First-principles data

formula  space group  method  remark  result
HfZnO3  R-3c  PBE  -  unit cell volume (hexagonal axes) 357.4 Å³; number of atoms in the cell 30
PbH3BrClF  Pnma  HSE06+D3(BJ)  -  unit cell volume 589.7 Å³; number of formula units Z 4
Ga2Al2In3P7  Imm2  SevenNet-0 (machine-learned potential)  -  unit cell volume 645.0 Å³; number of atoms in the cell 28
UCu2Sn2  P4/nmm  PBEsol  -  unit cell volume 195.8 Å³; number of formula units Z 2; volume per atom 19.58 Å³
Ga2Ni6B  Fm-3m  r2SCAN  -  unit cell volume (36 atoms) 386.3 Å³; volume per atom 10.73 Å³
RuMn  P6_3/mmc  PBE  -  unit cell volume (Z = 2) 51.88 Å³
dilithium oxide (Li2O)  Fm-3m  PBE  -  unit cell volume (12 atoms) 99.37 Å³
C3H4N2S  Pbca  r2SCAN+rVV10  -  unit cell volume 818.4 Å³; number of atoms in the cell 80; volume per atom 10.23 Å³
PbSi4C5  R3m  PBE  -  unit cell volume (hexagonal axes, Z = 3) 358.6 Å³; volume per atom 11.95 Å³
Pb2Fe  P4_2/mnm  PBE  doubtful  unit cell volume 149.7 Å³; number of atoms in the cell 6; volume per atom 24.95 Å³
Na3In  Fm-3m  PBEsol  -  unit cell volume (Z = 4) 458.4 Å³
InTbSiO5  C2/c  r2SCAN  -  unit cell volume (64 atoms) 825.0 Å³; volume per atom 12.89 Å³